We ran r²SCAN on Ga1 In1 P1 Sb1 (space group Pmm2) and found that its wavenumber of the lowest-lying optical phonon at the Brillouin zone centre (negative if imaginary) is 33.40 cm-1.
When 1T-TiS$_2$ (space group P$\bar{3}$m1) (strained +1.2% in shear between [1$\bar{1}$00] and [11$\bar{2}$0]) is calculated with GFN1-xTB (tight binding), the wavenumber of the lowest-lying optical phonon at the Brillouin zone centre (negative if imaginary) is 221.4 cm-1.
We ran HSE06 on ZrAl3-type Pd$_3$In (space group I4/mmm) (+2% strain along [001], no Poisson relaxation) and found that its wavenumber of the lowest-lying optical phonon at the Brillouin zone centre (negative if imaginary) is 94.19 cm-1.
We ran SevenNet-l3i5 (machine-learned potential) on Cl4 F2 Ge1 K2 (space group I4/mmm) and found that its wavenumber of the lowest-lying optical phonon at the Brillouin zone centre (negative if imaginary) is -40.67 cm-1.
We ran PET-OMat-S (machine-learned potential) on Cr1 F6 Ta1 (space group Fm$\bar{3}$m) and found that its wavenumber of the lowest-lying optical phonon at the Brillouin zone centre (negative if imaginary) is -67.85 cm-1.
When Cu1 In1 Se2 (space group Pm) (under 0.5 GPa) is calculated with r²SCAN+D3(BJ), the wavenumber of the lowest-lying optical phonon at the Brillouin zone centre (negative if imaginary) is 38.83 cm-1.
We ran HSE06 on Cu2 Sc1 Sn3 (space group P6/mmm) and found that its wavenumber of the lowest-lying optical phonon at the Brillouin zone centre (negative if imaginary) is -79.67 cm-1.
We ran r²SCAN+D3(BJ) on Ba1 F6 Si1 (space group Fm$\bar{3}$m) and found that its wavenumber of the lowest-lying optical phonon at the Brillouin zone centre (negative if imaginary) is -38.25 cm-1, its mean clamped-ion dielectric constant is 1.751, its n$_{avg}$ (long-wavelength limit, mean over directions) is 1.323 and its linear birefringence (e-ray index minus o-ray index) is 0.000.
We ran HSE06+D3(BJ) on Bi1 Ge1 Te3 (space group R$\bar{3}$) (+4.5% strain along [1$\bar{1}$00], no Poisson relaxation) and found that its wavenumber of the lowest-lying optical phonon at the Brillouin zone centre (negative if imaginary) is 31.48 cm-1.
We ran r²SCAN on O6 S1 Sr1 Zr1 (space group P312) and found that its wavenumber of the lowest-lying optical phonon at the Brillouin zone centre (negative if imaginary) is 52.60 cm-1, its mean clamped-ion dielectric constant is 3.475, its n$_{avg}$ (long-wavelength limit, mean over directions) is 1.864 and its linear birefringence (e-ray index minus o-ray index) is -0.235.
We ran GFN1-xTB (tight binding) on Ge3 Si1 (space group Pmma) and found that its wavenumber of the lowest-lying optical phonon at the Brillouin zone centre (negative if imaginary) is 52.82 cm-1.
We ran PBEsol on As1 Cl6 Li2 Rb1 (space group R$\bar{3}$) and found that its wavenumber of the lowest-lying optical phonon at the Brillouin zone centre (negative if imaginary) is 47.22 cm-1.